First-principles data

According to PET-MAD, anharmonic (SCPH), on a structure that the potential relaxed and DFT didn't, cubic CsF₆NaSi (#216) (temperature: 300) has a static ω_min in the supercell (SCPH, ML potential, T = 300 K) of 23 cm^-1, a static ω of the softest cell-doubling phonon (T = 300 K, SCPH, ML potential) of 29 cm^-1, a static ω(Γ) of the lowest optical mode, if IR-active, at T = 300 K (SCPH, MLIP) of 112 cm^-1, an anharmonicity metric σA (MLFF-based SCPH, T = 300 K) of 0.25, a vibrational free energy at 300 K from SCPH with a machine-learned potential of 17.7 meV atom⁻¹ and a lowest temperature of dynamical stability from SCPH with an MLIP of 0.0 K.
At the PET-OMAD, anharmonic (SCPH), on a structure that the potential relaxed and DFT didn't level, Li2BaSiSe4 (Ama2) (temperature: 300) shows a static ω_min in the supercell (SCPH, ML potential, T = 300 K) of 27 cm^-1, a static ω of the softest cell-doubling phonon (T = 300 K, SCPH, ML potential) of 28 cm^-1, a lattice anharmonicity σ for thermal plus zero-point displacements at 300 K by SCPH with a machine-learning force field of 0.24, a vibrational free energy at 300 K from SCPH with a machine-learned potential of -19.4 meV atom⁻¹, a lowest temperature of dynamical stability from SCPH with an MLIP of 0.0 K and an anharmonicity measure σ^A at 300 K without zero-point motion (SCPH, machine-learned potential) of 0.23.
According to PET-OMAD, anharmonic (SCPH) (on a structure that the potential relaxed and DFT didn't), rhombohedral BiCl₆NaRb₂ (#148) (temperature: 300) has a static ω_min in the supercell (SCPH, ML potential, T = 300 K) of -10 cm^-1, a static ω of the softest cell-doubling phonon (T = 300 K, SCPH, ML potential) of -6 cm^-1 and an anharmonicity metric σA (MLFF-based SCPH, T = 300 K) of 0.45.
At the PET-MAD, anharmonic (SCPH), on a structure that the potential relaxed and DFT didn't level, SrPdH3 (Pm-3m) (temperature: 300) shows a static ω_min in the supercell (SCPH, ML potential, T = 300 K) of -323 cm^-1, a static ω of the softest cell-doubling phonon (T = 300 K, SCPH, ML potential) of -323 cm^-1 and an anharmonicity metric σA (MLFF-based SCPH, T = 300 K) of 0.65.
According to PET-OMAD, anharmonic (SCPH) (on a structure that the potential relaxed and DFT didn't), AgCaBr3 (R3c) (temperature: 300) has a static ω_min in the supercell (SCPH, ML potential, T = 300 K) of 17 cm^-1, a static ω of the softest cell-doubling phonon (T = 300 K, SCPH, ML potential) of 24 cm^-1, a static ω(Γ) of the lowest optical mode, if IR-active, at T = 300 K (SCPH, MLIP) of 37 cm^-1, an anharmonicity metric σA (MLFF-based SCPH, T = 300 K) of 0.41, a vibrational free energy at 300 K from SCPH with a machine-learned potential of -70.0 meV atom⁻¹ and a lowest temperature of dynamical stability from SCPH with an MLIP of 0.0 K.
At the PET-OMat, anharmonic (SCPH) (on a structure that the potential relaxed and DFT didn't) level, tetragonal AcF₇Pb₂ (#139) (temperature: 300) shows a static ω_min in the supercell (SCPH, ML potential, T = 300 K) of -72 cm^-1, a static ω of the softest cell-doubling phonon (T = 300 K, SCPH, ML potential) of -71 cm^-1, a static ω(Γ) of the lowest optical mode, if IR-active, at T = 300 K (SCPH, MLIP) of 34 cm^-1 and an anharmonicity metric σA (MLFF-based SCPH, T = 300 K) of 0.65.
According to PET-OMAD, anharmonic (SCPH) (on a structure that the potential relaxed and DFT didn't), RbSeO2F (Pc) (temperature: 300) has a static ω_min in the supercell (SCPH, ML potential, T = 300 K) of -24 cm^-1, a static ω of the softest cell-doubling phonon (T = 300 K, SCPH, ML potential) of -24 cm^-1, a static ω(Γ) of the lowest optical mode, if IR-active, at T = 300 K (SCPH, MLIP) of 40 cm^-1 and an anharmonicity metric σA (MLFF-based SCPH, T = 300 K) of 0.38.
At the PET-OMAD, anharmonic (SCPH) (on a structure that the potential relaxed and DFT didn't) level, rhombohedral O₂RbTl (#166) (temperature: 300) shows a static ω_min in the supercell (SCPH, ML potential, T = 300 K) of 38 cm^-1, a static ω of the softest cell-doubling phonon (T = 300 K, SCPH, ML potential) of 38 cm^-1, a static ω(Γ) of the lowest optical mode, if IR-active, at T = 300 K (SCPH, MLIP) of 69 cm^-1, an anharmonicity metric σA (MLFF-based SCPH, T = 300 K) of 0.29, a vibrational free energy at 300 K from SCPH with a machine-learned potential of -13.0 meV atom⁻¹ and a lowest temperature of dynamical stability from SCPH with an MLIP of 0.0 K.